When Ir4CuNi3 (space group Amm2) is calculated with DFT (r2SCAN), the unit cell volume is 203.7 Å³ and the number of atoms in the cell is 16. We ran hybrid DFT (HSE06) on the calcium gold zinc germanide CaAuZn2Ge (space group I4mm) and found that its unit cell volume is 197.3 Å³ and its number of formula units Z is 2. When the barium indium oxide Ba3InO (space group Pm-3m) is calculated with DFT-LDA, the unit-cell volume is 154.2 Å³ and the number of formula units Z is 1. When the barium strontium magnesium arsenide BaSrMgAs2 (space group Cmc21) is calculated with DFT (r2SCAN), the conventional cell volume is 611.8 Å³, the number of formula units Z is 4 and the volume per atom is 30.59 Å³. We ran DFT (PBEsol) on Cd3Y3AgCuZn (space group P-6) and found that its cell volume (9 atoms) is 189.2 Å³. We ran DFT (PBE) on the chromium fluoride Cr2F5 (space group C2/c) and found that its unit cell volume (Z = 4) is 375.8 Å³ and its volume per atom is 13.42 Å³. When alpha-As is calculated with optB86b-vdW, the cell volume V (hexagonal axes, 6 atoms) is 131.1 Å³. When the Sc-Ti-Mn compound ScTi3Mn8 (space group R3m) is calculated with DFT (r2SCAN), the unit cell volume (hexagonal axes) is 530.6 Å³ and the number of formula units Z is 3. We ran MACE-MPA-0 (machine-learned potential) on Na6BiSbO8 (space group P2) and found that its unit cell volume is 211.2 Å³ and its number of atoms in the cell is 16. When the bismuth iridium oxide Bi2Ir2O7 (space group Fd-3m) is calculated with DFT (r2SCAN), the conventional cell volume (Z = 8) is 1104 Å³. When the Sc-Nb-Mn compound Sc3NbMn4 (space group Pmmm) is calculated with MACE-MPA-0 (machine-learned potential), the unit cell volume is 130.5 Å³ and the number of atoms in the cell is 8. When Pd3PtS8 (space group P-3m1) is calculated with rVV10, the cell volume (12 atoms) is 221.4 Å³. When D019 Ti3Al is calculated with MS-PBEl, the unit-cell volume is 133.8 Å³, the number of formula units Z is 2 and the volume per atom is 16.72 Å³. When the Fe-Mn-Pt-Ni compound FeMn2PtNi4 (space group Pmmm) is calculated with hybrid DFT (HSE06) (remark: not the ground state; doubtful: it relaxed to a cell whose proportions differ from the given one's by over 8%), the unit cell volume (Z = 1) is 102.1 Å³. When the indium aluminum sulfide InAl2S3 (space group C2/m) is calculated with r²SCAN+D3(BJ), the volume of the conventional unit cell is 566.1 Å³ and the number of formula units Z is 4. We ran r²SCAN+rVV10 on CoTeO4 (space group Pnc2) and found that its volume of the conventional unit cell (12 atoms) is 130.8 Å³ and its volume per atom is 10.90 Å³.